Task: estimate the r²SCAN result for Nb48Si15Sb in P1, triclinic.
Answer: total magnetic moment 0.00 μB per formula unit